First-principles data

r2SCAN run on Ta3S2 in Aem2, dilute Mn solute (remark: it replaces Ta) finished: ΔH_soln (at solute saturation) = 1.40 eV, misfit volume ΔV = -1.0 Å³ per solute atom, solute magnetic moment = 3.0 Bohr magnetons
r2SCAN run on TiNb6Ga in Amm2 finished: unit-cell edge length a = 3.384 Å, b lattice parameter = 9.090 Å, unit-cell edge length c = 9.120 Å, mass per unit volume = 7.991 g/cm³, avg. NN distance rNN = 2.820 Å
r2SCAN+rVV10 run on TlAg2OsCl8 in P-1, 189Os Mössbauer parameters finished: Os isomer shift relative to a ¹⁸⁹Ir source = 0.50 mm/s
r2SCAN run on Y5NiPb3 in P63/mcm finished: mean atoms-in-molecules (AIM) basin volume for Y = 18.0 Å^3, mean atoms-in-molecules (AIM) basin volume for Ni = 25.1 Å^3, mean atoms-in-molecules (AIM) basin volume for Pb = 42.6 Å^3